Formula; Space group; Functional; Result
tetragonal Mg3FePt12; P4/mmm, tetragonal; DFT (r2SCAN); "second-order elastic constant C11 297 GPa; second-order elastic constant C12 172 GPa; second-order elastic constant C13 175 GPa; second-order elastic constant C33 296 GPa; second-order elastic constant C44 113 GPa; second-order elastic constant C66 112 GPa"
Sn2TeSe3; Pm; r²SCAN+rVV10; second-order elastic constant C46 1.2 GPa
monoclinic Sc4AsP2S; P2/m, monoclinic; DFT (r2SCAN); second-order elastic constant C46 16.8 GPa
orthorhombic Zr3IrCu2; Cmmm, orthorhombic; DFT (r2SCAN); "second-order elastic constant C44 50.0 GPa; second-order elastic constant C55 61.1 GPa; second-order elastic constant C66 27.6 GPa"
monoclinic CsAlF4·2H2O; C2/c, monoclinic; DFT (r2SCAN); second-order elastic constant C46 5.5 GPa
monoclinic VMoNi4; C2/m, monoclinic; DFT (r2SCAN); "second-order elastic constant C44 146 GPa; second-order elastic constant C55 88.1 GPa; second-order elastic constant C66 157 GPa; second-order elastic constant C15 56.1 GPa; second-order elastic constant C25 -4.6 GPa; second-order elastic constant C35 -46.0 GPa"
cubic Cr2CoGe; F-43m, cubic; DFT (r2SCAN); "second-order elastic constant C11 167 GPa; second-order elastic constant C12 113 GPa; second-order elastic constant C44 103 GPa"
monoclinic MgMo2O4; Cm, monoclinic; r²SCAN+U; "second-order elastic constant C44 70.2 GPa; second-order elastic constant C55 51.8 GPa; second-order elastic constant C66 54.9 GPa; second-order elastic constant C15 -33.7 GPa; second-order elastic constant C25 -9.5 GPa; second-order elastic constant C35 -33.5 GPa"
monoclinic YFe2O4; C2/m, monoclinic; r²SCAN+U; second-order elastic constant C46 -5.1 GPa
Sc2NiPd; P4/mmm; DFT (r2SCAN); "second-order elastic constant C11 172 GPa; second-order elastic constant C12 88.3 GPa; second-order elastic constant C13 94.3 GPa; second-order elastic constant C33 171 GPa; second-order elastic constant C44 46.5 GPa; second-order elastic constant C66 47.6 GPa"
rock-salt HgSe; -; DFT (r2SCAN); "second-order elastic constant C11 83.2 GPa; second-order elastic constant C12 59.1 GPa; second-order elastic constant C44 20.7 GPa"
monoclinic Y3Cu4Ga2; C2/m, monoclinic; DFT (r2SCAN); second-order elastic constant C46 -5.5 GPa
monoclinic C9H7NO4Zn; C2/c, monoclinic; r²SCAN+rVV10; "second-order elastic constant C11 97.1 GPa; second-order elastic constant C12 46.5 GPa; second-order elastic constant C13 6.1 GPa; second-order elastic constant C22 131 GPa; second-order elastic constant C23 12.6 GPa; second-order elastic constant C33 40.9 GPa"
orthorhombic SrYCuSi3; Fmmm, orthorhombic; DFT (r2SCAN); "second-order elastic constant C11 198 GPa; second-order elastic constant C12 37.4 GPa; second-order elastic constant C13 49.0 GPa; second-order elastic constant C22 125 GPa; second-order elastic constant C23 39.5 GPa; second-order elastic constant C33 197 GPa"
monoclinic V(CO3)2; P21/c, monoclinic; r²SCAN+U; second-order elastic constant C46 -3.2 GPa
orthorhombic TiSe5; Cmcm, orthorhombic; r²SCAN+rVV10; "second-order elastic constant C44 1.8 GPa; second-order elastic constant C55 50.4 GPa; second-order elastic constant C66 6.8 GPa"
Mn5Ni; Amm2; DFT (r2SCAN); "second-order elastic constant C11 223 GPa; second-order elastic constant C12 26.2 GPa; second-order elastic constant C13 39.1 GPa; second-order elastic constant C22 190 GPa; second-order elastic constant C23 68.3 GPa; second-order elastic constant C33 178 GPa"
La6GeSb2Te3; C2/m; r²SCAN+rVV10; "second-order elastic constant C11 133 GPa; second-order elastic constant C12 18.0 GPa; second-order elastic constant C13 22.9 GPa; second-order elastic constant C22 102 GPa; second-order elastic constant C23 57.9 GPa; second-order elastic constant C33 94.7 GPa"
LiYSiO4; P21/c; DFT (r2SCAN); second-order elastic constant C46 -8.0 GPa
monoclinic Dy2Al3Si2; C2/m, monoclinic; DFT (r2SCAN); second-order elastic constant C46 1.2 GPa
Ti2NbV2B6; Cmmm; DFT (r2SCAN); "second-order elastic constant C11 614 GPa; second-order elastic constant C12 76.8 GPa; second-order elastic constant C13 135 GPa; second-order elastic constant C22 569 GPa; second-order elastic constant C23 135 GPa; second-order elastic constant C33 481 GPa"
FeNi6Pd2; C2/m; DFT (r2SCAN); "second-order elastic constant C44 121 GPa; second-order elastic constant C55 114 GPa; second-order elastic constant C66 121 GPa; second-order elastic constant C15 -4.9 GPa; second-order elastic constant C25 3.6 GPa; second-order elastic constant C35 -1.7 GPa"
monoclinic C16H14O2; P21, monoclinic; r²SCAN+rVV10; "second-order elastic constant C11 18.8 GPa; second-order elastic constant C12 8.6 GPa; second-order elastic constant C13 9.8 GPa; second-order elastic constant C22 14.6 GPa; second-order elastic constant C23 10.1 GPa; second-order elastic constant C33 19.6 GPa"
trigonal NiMnSbO6; P-31c, trigonal; r²SCAN+U; "second-order elastic constant C11 321 GPa; second-order elastic constant C12 137 GPa; second-order elastic constant C13 95.7 GPa; second-order elastic constant C33 197 GPa; second-order elastic constant C44 54.5 GPa; second-order elastic constant C15 -22.3 GPa"
monoclinic SrCa2Sn3Te6; C2/m, monoclinic; r²SCAN+rVV10; "second-order elastic constant C11 103 GPa; second-order elastic constant C12 10.7 GPa; second-order elastic constant C13 14.4 GPa; second-order elastic constant C22 72.5 GPa; second-order elastic constant C23 41.2 GPa; second-order elastic constant C33 71.3 GPa"
LaTaO4; C2/c; DFT (r2SCAN); "second-order elastic constant C11 248 GPa; second-order elastic constant C12 68.5 GPa; second-order elastic constant C13 117 GPa; second-order elastic constant C22 186 GPa; second-order elastic constant C23 102 GPa; second-order elastic constant C33 255 GPa"
CePO4; P21/c; r²SCAN+U; "second-order elastic constant C11 257 GPa; second-order elastic constant C12 74.2 GPa; second-order elastic constant C13 72.8 GPa; second-order elastic constant C22 209 GPa; second-order elastic constant C23 74.3 GPa; second-order elastic constant C33 186 GPa"
triclinic C36H36N2Si2; P-1, triclinic; r²SCAN+rVV10; "second-order elastic constant C24 -5.8 GPa; second-order elastic constant C25 3.7 GPa; second-order elastic constant C26 -5.0 GPa; second-order elastic constant C34 -4.8 GPa; second-order elastic constant C35 2.9 GPa; second-order elastic constant C36 -1.2 GPa"
Sc3MgO; Pmmm; DFT (r2SCAN); "second-order elastic constant C11 156 GPa; second-order elastic constant C12 61.2 GPa; second-order elastic constant C13 16.3 GPa; second-order elastic constant C22 159 GPa; second-order elastic constant C23 52.5 GPa; second-order elastic constant C33 138 GPa"
monoclinic Bi14Mo5O36; C2, monoclinic; DFT (r2SCAN); "second-order elastic constant C11 131 GPa; second-order elastic constant C12 37.7 GPa; second-order elastic constant C13 55.9 GPa; second-order elastic constant C22 120 GPa; second-order elastic constant C23 53.5 GPa; second-order elastic constant C33 116 GPa"
tetragonal LaPtAl2Si; I4mm, tetragonal; DFT (r2SCAN); "second-order elastic constant C11 179 GPa; second-order elastic constant C12 62.6 GPa; second-order elastic constant C13 70.9 GPa; second-order elastic constant C33 195 GPa; second-order elastic constant C44 70.6 GPa; second-order elastic constant C66 67.4 GPa"
monoclinic CaNbWO6; Pc, monoclinic; r²SCAN+U; "second-order elastic constant C44 51.4 GPa; second-order elastic constant C55 48.4 GPa; second-order elastic constant C66 171 GPa; second-order elastic constant C15 -5.2 GPa; second-order elastic constant C25 -2.8 GPa; second-order elastic constant C35 -7.6 GPa"